Cr3B7O13I boracite, at 300 kelvin | r²SCAN+U | median mean free path of heat carriers: 48 nm | median speed of heat-carrying phonons: 3.8 km s⁻¹ | median relaxation time τ of the heat carriers: 17 ps
monoclinic V3O7(OH) in P21/m | r²SCAN+rVV10 | b-axis hole effective mass: 3.0 mₑ | valence-band hole effective mass at an angle of 6° to the reciprocal axis a*: 3.8 mₑ | effective mass of holes at 6° to the c-axis: 11 mₑ
Mg2AgAl in Cmcm, (001) surface | RPBE | DFT (RPBE) adsorption energy for H*: -0.03 eV
monoclinic RbAgMnCl4 in P21/m | r²SCAN+U+rVV10 | electric field gradient (EFG) Vzz at rubidium nuclei: -1.91 ×10²¹ V/m² | EFG asymmetry (Rb): 0.36 | abs(CQ) for Rb: 6.17 MHz | position of the highest-frequency peak in the rubidium NQR spectrum: 3.15 MHz | electric field gradient (EFG) Vzz at silver nuclei: -5.06 ×10²¹ V/m² | EFG asymmetry (Ag): 0.96
orthorhombic GdCoRu in Imma | r2SCAN | ΔHf: -0.2 eV/atom
tetragonal zirconium silicon telluride in P4/nmm | r²SCAN with spin–orbit coupling (remark: The undoped crystal's own electrons and holes change the coefficient by 10 μV/K or more up to 10²¹ per cm³ at 300 K, up to 10²¹ at 600 K and up to 10²¹ at 900 K, and the second set's often at heavier doping and lower temperature too. Those values, of which some even have their sign reversed, hang on the overlap, and on giving electrons and holes the same relaxation time. r2SCAN can close a real gap. HSE06 gives these bands no gap) | a-axis electrical conductivity per relaxation time σ/τ of the undoped material at 300 K: 320 ×10¹⁸ per Ω m s | a-axis electrical conductivity per relaxation time σ/τ of the undoped material at 600 K: 320 ×10¹⁸ per Ω m s | a-axis electrical conductivity per relaxation time σ/τ of the undoped material at 900 K: 310 ×10¹⁸ per Ω m s | ratio of c-axis electrical conductivity to relaxation time at 300 K without doping: 34 ×10¹⁸ per Ω m s | ratio of c-axis electrical conductivity to relaxation time at 600 K without doping: 35 ×10¹⁸ per Ω m s | ratio of c-axis electrical conductivity to relaxation time at 900 K without doping: 36 ×10¹⁸ per Ω m s
4H-germanium in P63/mmc, hydrogen at an interstitial site (H_i), in the growth regime where the defect forms most readily | r²SCAN with HSE06 band edges | E_f(q = +1, EF = E_VBM): 1.98 eV | E_f(q = -1, EF = E_VBM): 2.37 eV
rhombohedral Zr2CSe in R-3m | r2SCAN | average imaginary part of the interband relative permittivity (800–2500 nm): 31
tetragonal CaCu2SiSe4 in I-42m | r2SCAN (remark: signs depend on the cell's orientation) | SHG coefficient d14: -17.7 pm/V
monoclinic Fe3ScO6 in C2/c | r²SCAN+U | shear modulus: 65 GPa | modulus of elasticity: 172 GPa
tetragonal BaGa4Sb2O12 in I4/m, at 300 kelvin | r2SCAN | lattice thermal conductivity κL of an individual 100 nm crystallite along the a axis: 3.0 W/mK | κL ∥ b (within one 100 nm grain): 3.0 W/mK | single-grain lattice thermal conductivity κl (c axis, 100 nm grain): 5.5 W/mK
tetragonal IrPdAs in P4/nmm | r2SCAN | As 4p PDOS per atom integrated over occupied states: 3.3 | barycentre of the filled part of the As 4p band referenced to the Fermi energy: -5.54 eV